Calculated properties

| Compound | Symmetry | Case | Functional | Remark | Result |
|---|---|---|---|---|---|
| TiO2(B) | C2/m, No. 12 | Vac_{Ti} defect, 4i site at (0.19, 0, 0.78), under the growth conditions most favorable for the defect | r2SCAN with HSE06 band edges | - | formation energy with Fermi level at valence band top (charge +2) 3.43 eV; formation energy with Fermi level at valence band top (charge +1) 3.96 eV; formation energy with Fermi level at valence band top (charge 0) 5.38 eV; formation energy with Fermi level at valence band top (charge -1) 7.41 eV; formation energy with Fermi level at valence band top (charge -2) 9.51 eV; formation energy with Fermi level at valence band top (charge -3) 11.86 eV |
| wurtzite BeSe | - | Cu_{i} defect, optimal growth conditions for forming the defect | r2SCAN with HSE06 band edges | - | formation energy with Fermi level at valence band top (charge +1) 0.75 eV; formation energy with Fermi level at valence band top (charge 0) 3.78 eV; formation energy with Fermi level at valence band top (charge -1) 7.01 eV |
| Al2SiTe | I-42d | N on Si's site, in the growth that favours it most | r2SCAN+rVV10 with HSE06 band edges | further charges may be stable | formation energy with Fermi level at valence band top (charge +1) 1.56 eV; formation energy with Fermi level at valence band top (charge 0) 2.86 eV; formation energy with Fermi level at valence band top (charge -1) 4.13 eV |
| rock-salt BaSe | Fm-3m | Se vacancy, in the growth that favours it most | r2SCAN+rVV10 with HSE06 band edges | further charges may be stable | formation energy with Fermi level at valence band top (charge +2) -3.70 eV; formation energy with Fermi level at valence band top (charge +1) -2.26 eV; formation energy with Fermi level at valence band top (charge 0) 0.44 eV |
| orthorhombic ScTaO4 | Pnc2, No. 30 | F_{O} defect, 4c position, (x, y, z) = (0.19, 0.21, 0.29), growth chemical potentials minimizing the defect's E_form | r2SCAN with HSE06 band edges | further charges may be stable | formation energy with Fermi level at valence band top (charge +1) -3.83 eV; formation energy with Fermi level at valence band top (charge 0) 0.85 eV |
| trigonal CsTa3O6(SeO3)2 | P-3m1, No. 164 | Vac_{Ta} defect, 2d (1/3, 2/3, z) with z = 0.3, growth limit where the defect's ΔH_f is lowest | r2SCAN with HSE06 band edges | - | formation energy with Fermi level at valence band top (charge 0) 5.90 eV; formation energy with Fermi level at valence band top (charge -1) 8.06 eV; formation energy with Fermi level at valence band top (charge -3) 11.48 eV; formation energy with Fermi level at valence band top (charge -4) 13.38 eV; formation energy with Fermi level at valence band top (charge -5) 14.30 eV |
| triclinic Bi4(P2Se6)3 | P-1, No. 2 | F_{Se} defect, 2i site at (0.17, 0.78, 0.3), under the growth conditions most favorable for the defect | r2SCAN+rVV10 with HSE06 band edges | further charges may be stable | formation energy with Fermi level at valence band top (charge +1) -0.42 eV; formation energy with Fermi level at valence band top (charge -1) 2.41 eV |
| Ca2Sb | I4/mmm | Ge on Sb's site, in the growth that favours it most | r2SCAN+rVV10 with HSE06 band edges | further charges may be stable | formation energy with Fermi level at valence band top (charge -1) 0.82 eV |
| breyite (CaSiO3) | P-1, No. 2 | Vac_{O} defect, 2i site at (0.41, 0.38, 0.41), under the growth conditions most favorable for the defect | r2SCAN with HSE06 band edges | further charges may be stable | formation energy with Fermi level at valence band top (charge +2) -5.09 eV; formation energy with Fermi level at valence band top (charge +1) -1.78 eV; formation energy with Fermi level at valence band top (charge 0) 1.31 eV |
| cubic ordered Cd0.875Zn0.125Te | F-43m, No. 216 | N_{Te} defect, 16e site, x = 0.87, y = 0.87, z = 0.87, in the growth limit that most favours the defect | r2SCAN+rVV10 with HSE06 band edges | - | formation energy with Fermi level at valence band top (charge +1) 4.05 eV; formation energy with Fermi level at valence band top (charge 0) 3.37 eV; formation energy with Fermi level at valence band top (charge -1) 3.45 eV |
| orthorhombic SnTe | Pnma, No. 62 | Li_{Sn} defect, optimal growth conditions for forming the defect | r2SCAN+rVV10 with HSE06 band edges | - | formation energy with Fermi level at valence band top (charge 0) 0.60 eV; formation energy with Fermi level at valence band top (charge -1) 0.60 eV |
| In2Ti2O7 | C2/m | In on Ti's site, in the growth that favours it most | r2SCAN with HSE06 band edges | - | formation energy with Fermi level at valence band top (charge +3) 0.04 eV; formation energy with Fermi level at valence band top (charge +2) -0.31 eV; formation energy with Fermi level at valence band top (charge -1) 3.88 eV |